crystal & symmetry & functional & volume of the unit cell (12 atoms) [Å³] \\
\hline
SiGe & Pmm2 & PET-MAD-S 1.6 (machine-learned potential) & 256.9 \\